Calculated properties

Q: What does PET-OMat-S (machine-learned potential) give for AsGa$_3$In$_3$P$_5$ [#156]?
A: The conventional cell volume (12 atoms) is 289.3 Å³ and the volume per atom is 24.11 Å³.